Simulation summary

* La2InBi5 (space group Cmmm), (010) surface, ending in InBi2 (out of InBi3) over La: r2SCAN+rVV10 vacuum work function 4.32 eV
* BiGaMg6 (space group #38): DFT (r2SCAN) density of states at the Fermi level 0.35 per eV per atom